r2SCAN+rVV10 predicts that CaNi$_{3}$Al$_{2}$ (P6/mmm) has a magnetic moment per formula unit of 0.00 μB.

r²SCAN predicts that PbCuF$_{5}$ (C2/c) has a net magnetic moment of 0.00 μB per formula unit.

r2SCAN+rVV10 predicts that Sr$_{6}$NiRh (C2/m) has a net moment of 0.07 μB/formula unit.

r²SCAN gives TaAlGe (Fdd2) a total spin moment of 0.00 μB/formula unit.

BEEF-vdW predicts that dwornikite (NiSO$_{4}$·H$_{2}$O) (remark: in its own antiferromagnetic order) has a total spin moment per formula unit of 0.00 μB.

PBEsol gives FeAgPd$_{5}$Cu$_{2}$ (Fmm2) (remark: another spin order may be lower) a magnetic moment of 4.27 μB/formula unit.

LDA gives CoNi$_{2}$Zn (P4/mmm) (remark: other calculations of this phase find no net moment) a magnetic moment per formula unit of 2.25 μB.

PBEsol gives CoRuAgCu (Pmm2) (remark: another spin order may be lower) a magnetic moment of 1.98 μB per formula unit.

r2SCAN+rVV10 predicts that AgSnSiSe$_{4}$ (I$\bar{4}$) has a magnetic moment per formula unit of 0.59 μB.

r²SCAN predicts that Cs$_{8}$USn$_{7}$I$_{8}$O$_{48}$ (C2) has a net magnetic moment of 0.00 μB/formula unit.

r2SCAN+rVV10 predicts that Mn$_{3}$CoSb$_{5}$ (P6$_{3}$/mmc) has a magnetic moment of 0.59 μB per formula unit.

HSE06 gives KCuO (Ibca) a total spin moment per formula unit of 0.00 μB.

PBE predicts that ZnV$_{2}$Se$_{4}$ (Fd$\bar{3}$m) (remark: another spin order may be lower) has a net moment of 3.99 μB/formula unit.

r²SCAN gives LiInH$_{4}$ (I$\bar{4}$) a total magnetic moment of 0.00 μB per formula unit.

r2SCAN+rVV10 gives metaarsenous acid (HAsO$_{2}$) (Pna2$_{1}$) a total spin moment of 0.00 μB per formula unit.

r²SCAN gives Y$_{2}$Ag$_{6}$O$_{2}$Br$_{7}$Cl (P4mm) a total spin moment of 0.00 μB per formula unit.